DFT results

ordered GaMo<sub>0.5</sub>W<sub>0.5</sub>O<sub>4</sub>F in #115, -0.8% uniaxial strain along [100]
functional: rev-vdW-DF2
calculated band gap: 3.32 eV

copper rhodium oxide CuRhO<sub>3</sub> in #65
functional: DFT (r2SCAN)
ρ: 6.87 g cm⁻³

NiGe(001) [Pnma] on top of Cu<sub>2</sub>ZnSnS<sub>4</sub>(100) [I-4]
functional: r²SCAN+rVV10
shortest interatomic distance across the interface: 2.21 Å
interfacial dipole: -0.52 eV

CeNiBi in F-43m
functional: DFT (r2SCAN)
remark: the magnetic order is undecided
maximum local magnetic moment: 0.93 μ_B
magnetic polarization J: 0.16 T
E(lowest non-FM order) − E(FM): 1 meV per magnetic atom

GdMoO<sub>4</sub>F in #14
functional: DFT (r2SCAN)
volume: 14.5 Å^3/atom

CaLaNS in #160, at 300 K
functional: DFT (r2SCAN)
frequency at 50% cumulative lattice thermal conductivity for 100 nm grains: 86 cm-1
frequency at 90% cumulative lattice thermal conductivity for 100 nm grains: 214 cm-1

TlCuSbTe<sub>3</sub> in #11
functional: r²SCAN+rVV10
ρλ along the worst axis: 108 ×10⁻¹⁶ Ω m²

RbPuO(AsO<sub>4</sub>) in #15
functional: r²SCAN+U
volume: 16.9 Å^3/atom

CaWO4 in I41/a
functional: DFT (r2SCAN)
mean atoms-in-molecules (AIM) charge on Ca: 1.67 e
mean atoms-in-molecules (AIM) charge on W: 3.00 e
mean atoms-in-molecules (AIM) charge on O: -1.17 e

Y3Fe2Ge7 in Cmmm
functional: DFT (r2SCAN)
maximum local magnetic moment: 1.56 μ_B
magnetic polarization J: 0.00 T
magnitude of the spin polarization at the Fermi level: 0.00 %
E(lowest non-FM order) − E(FM): -18 meV per magnetic atom

yttrium cobalt gallium germanide Y<sub>3</sub>CoGa<sub>3</sub>Ge<sub>2</sub> in #189
functional: DFT (r2SCAN)
shear modulus of elasticity: 64.0 GPa
elastic modulus (E): 155 GPa
Poisson ratio (ν): 0.21
ρ: 6.58 g cm⁻³
incompressibility K: 87.3 GPa
universal anisotropy index A^U: 0.43

P-3m1 Hf2N2S(0001) on P21 Te2O5(10-1), fit 2
functional: r²SCAN+rVV10 with HSE06 band edges
ΔE<sub>v</sub> (Hf<sub>2</sub>N<sub>2</sub>S relative to Te<sub>2</sub>O<sub>5</sub>): 2.03 eV
ΔE<sub>c</sub> (Hf<sub>2</sub>N<sub>2</sub>S relative to Te<sub>2</sub>O<sub>5</sub>): 0.443 eV

PrBr<sub>2</sub>Cl in #11
functional: r²SCAN+rVV10
energy offset between the first and second valence bands: 0.06 eV

intermetallic ScZrCoZn in #99
functional: DFT (r2SCAN)
total magnetic moment per atom: 0.00 μB per atom

SrSmCuS3 in Pnma
functional: DFT (r2SCAN)
electron effective mass m*: 0.64 mₑ

AgAlSeS in #9, conduction electrons
functional: HSE06 + spin-orbit coupling
maximum S²σ/τ at room temperature: 1.8 ×10¹⁰ W/(m K² s)
maximum S²σ/τ at 600 K: 5.0 ×10¹⁰ W/(m K² s)
maximum S²σ/τ at 900 K: 9.0 ×10¹⁰ W/(m K² s)

BaRaCaSeO6 in F-43m
functional: DD-RSH-CAM
calculated band gap: 5.76 eV

Na4ZnP2 in R-3m
functional: r²SCAN+rVV10
formation energy from the elements: -0.49 eV per atom

Ba3Al2HfO8 in P-3m1
functional: r²SCAN + spin-orbit coupling
r2SCAN E<sub>g</sub> w/ SOC: 4.58 eV

TiCrAs in P-62m
functional: DFT (r2SCAN)
B<sub>0</sub>: 116 GPa

half-Heusler TiIrAs, conduction electrons
functional: r²SCAN + spin-orbit coupling
remark: The undoped crystal's own electrons and holes change the coefficient by 10 μV/K or more up to 10¹⁸ per cm³ at 900 K, and the second set's often at heavier doping and lower temperature too. Those values hang on the gap, and on giving electrons and holes the same relaxation time. r2SCAN usually makes a gap too narrow. HSE06 gives these bands a gap of 1.42 eV
maximum S²σ/τ at room temperature: 38 ×10¹⁰ W/(m K² s)
maximum S²σ/τ at 600 K: 97 ×10¹⁰ W/(m K² s)
maximum S²σ/τ at 900 K: 130 ×10¹⁰ W/(m K² s)

PtCoO<sub>2</sub>(01-12) [R-3m] on top of ZnSe(110) [F-43m]
functional: r²SCAN+rVV10
remark: this method failed a lab check: work of separation
work per unit area to separate the interface into two free surfaces: 0.664 J/m²

rhodium palladium antimonide RhPdSb<sub>4</sub> in #14
functional: DFT (r2SCAN)
free-carrier plasma frequency: 3.14 eV
Fermi velocity v<sub>F</sub> (rms): 4.21 ×10⁵ m/s
figure of merit ρ<sub>0λ</sub>: 23.6 ×10⁻¹⁶ Ω m²
lowest Drude plasma frequency: 2.81 eV
Drude plasma energy (maximum over directions): 3.45 eV
ρλ product along the best axis: 21.2 ×10⁻¹⁶ Ω m²

Rb2PtCd in Cmcm, (110) surface
functional: DFT (r2SCAN)
E<sub>surf</sub>: 0.29 J/m²